Compound; Space group; Case; Functional; Remark; Result
MoSe2Te6W3; P3m1, No. 156; n-type carriers; r2SCAN+SOC; The undoped crystal's own electrons and holes change the coefficient by 10 μV/K or more up to 10¹⁸ per cm³ at 300 K, up to 10¹⁹ at 600 K and up to 10²⁰ at 900 K, and the second set's often at heavier doping and lower temperature too. Those values hang on the gap, and on giving electrons and holes the same relaxation time. r2SCAN usually makes a gap too narrow. HSE06 gives these bands a gap of 0.30 eV; "S (900 K, doping 1e+18 cm⁻³) -53 μV/K; S (900 K, doping 1e+19 cm⁻³) -75 μV/K; S (900 K, doping 1e+20 cm⁻³) -126 μV/K"
P2S6Tl2; Immm, No. 71; holes; r2SCAN+SOC; -; "S (900 K, doping 1e+18 cm⁻³) 770 μV/K; S (900 K, doping 1e+19 cm⁻³) 572 μV/K; S (900 K, doping 1e+20 cm⁻³) 374 μV/K; S (900 K, doping 1e+21 cm⁻³) 176 μV/K"
Ga2Ir; Cmcm, No. 63; holes; HSE06+SOC; -; "S (900 K, doping 1e+18 cm⁻³) 5 μV/K; S (900 K, doping 1e+19 cm⁻³) 5 μV/K; S (900 K, doping 1e+20 cm⁻³) 5 μV/K; S (900 K, doping 1e+21 cm⁻³) 3 μV/K"
As2MgO6; P-31m, No. 162; holes; HSE06+SOC; -; "S (900 K, doping 1e+18 cm⁻³) 897 μV/K; S (900 K, doping 1e+19 cm⁻³) 699 μV/K; S (900 K, doping 1e+20 cm⁻³) 500 μV/K; S (900 K, doping 1e+21 cm⁻³) 304 μV/K"
rock-salt ClK; Fm-3m, No. 225; holes; HSE06+SOC; -; "S (900 K, doping 1e+18 cm⁻³) 876 μV/K; S (900 K, doping 1e+19 cm⁻³) 678 μV/K; S (900 K, doping 1e+20 cm⁻³) 480 μV/K; S (900 K, doping 1e+21 cm⁻³) 287 μV/K"
Ga2O6Sr3; I4/mmm, No. 139; holes; HSE06+SOC; -; "S (900 K, doping 1e+18 cm⁻³) 734 μV/K; S (900 K, doping 1e+19 cm⁻³) 536 μV/K; S (900 K, doping 1e+20 cm⁻³) 342 μV/K; S (900 K, doping 1e+21 cm⁻³) 176 μV/K"
Nb3S6Y; P6_3/mcm, No. 193; n-type carriers; r2SCAN+SOC; The undoped crystal's own electrons and holes change the coefficient by 10 μV/K or more up to 10¹⁸ per cm³ at 600 K and up to 10¹⁹ at 900 K, and the second set's often at heavier doping and lower temperature too. Those values hang on the gap, and on giving electrons and holes the same relaxation time. r2SCAN usually makes a gap too narrow. HSE06 gives these bands a gap of 0.85 eV; "S (900 K, doping 1e+19 cm⁻³) -329 μV/K; S (900 K, doping 1e+20 cm⁻³) -246 μV/K"
Ga7Pt3; Im-3m, No. 229; holes; HSE06+SOC; -; "S (900 K, doping 1e+18 cm⁻³) -2 μV/K; S (900 K, doping 1e+19 cm⁻³) -2 μV/K; S (900 K, doping 1e+20 cm⁻³) -2 μV/K; S (900 K, doping 1e+21 cm⁻³) -6 μV/K"
As4Pd4Zr3; Pm, No. 6; n-type carriers; HSE06+SOC; -; "S (900 K, doping 1e+18 cm⁻³) -3 μV/K; S (900 K, doping 1e+19 cm⁻³) -3 μV/K; S (900 K, doping 1e+20 cm⁻³) -7 μV/K; S (900 K, doping 1e+21 cm⁻³) -28 μV/K"
LiO4RbS; P2_1/c, No. 14; n-type carriers; r2SCAN+SOC; -; "S (900 K, doping 1e+18 cm⁻³) -566 μV/K; S (900 K, doping 1e+19 cm⁻³) -369 μV/K; S (900 K, doping 1e+20 cm⁻³) -183 μV/K"
γ-Ca2GeO4; -; holes; r2SCAN+SOC; The holes are so heavy that they may hop rather than move in bands, which the calculation assumes; "S (900 K, doping 1e+18 cm⁻³) 829 μV/K; S (900 K, doping 1e+19 cm⁻³) 631 μV/K; S (900 K, doping 1e+20 cm⁻³) 433 μV/K; S (900 K, doping 1e+21 cm⁻³) 236 μV/K"
AsP3Si2Zn2; C2, No. 5; n-type carriers; HSE06+SOC; -; "S (900 K, doping 1e+18 cm⁻³) -630 μV/K; S (900 K, doping 1e+19 cm⁻³) -433 μV/K; S (900 K, doping 1e+20 cm⁻³) -242 μV/K; S (900 K, doping 1e+21 cm⁻³) -97 μV/K"